DFT results

AgCuHgSiS4 (space group I-4, #82) by r²SCAN -> total spin moment per formula unit 0.00 μB
ZrCr3 (space group R-3m, #166) by r²SCAN -> total spin moment per formula unit 2.58 μB
Mg16GeTe18 (space group P3, #143) by r2SCAN+rVV10 -> total spin moment per formula unit 0.00 μB
CaRuSiO5 (space group C2/c, #15) by r²SCAN -> total spin moment per formula unit 0.00 μB
NiFe5O8 (space group C2/m, #12) by r2SCAN+U -> total spin moment per formula unit 6.00 μB
NaCl-type yttrium monoantimonide by r2SCAN+rVV10 -> total spin moment per formula unit 0.00 μB
Fe2Co3PdNi2 (space group Cmmm, #65) by r²SCAN (remark: another spin order may be lower) -> total spin moment per formula unit 13.10 μB
Nb2CuCo (space group P4/mmm, #123) by GGA-PBE -> total spin moment per formula unit 0.00 μB
Au2RuMoO6 (space group P3, #143) by r²SCAN (remark: the magnetic order is undecided) -> total spin moment per formula unit 0.79 μB
PbCu2Sc2O5 (space group P21/m) by r2SCAN+rVV10 -> total spin moment per formula unit 0.00 μB
LiCuFe2Se4 (space group P-42m, #111) by r²SCAN -> total spin moment per formula unit 0.00 μB
KFe3(SO4)2(OH)6 (space group R-3m) by r2SCAN+U -> total spin moment per formula unit 5.00 μB
W5Ir2B14 (space group P2_1/m, #11) by r²SCAN -> total spin moment per formula unit 0.00 μB
Mn2C (space group Pbcn, #60) by r²SCAN -> total spin moment per formula unit 5.3 μB
PrPdPb (space group P-62m, #189) by r²SCAN (remark: 4f moments left out) -> total spin moment per formula unit 0.00 μB
Ti5WRe4 (space group R-3m, #166) by r²SCAN -> total spin moment per formula unit 0.00 μB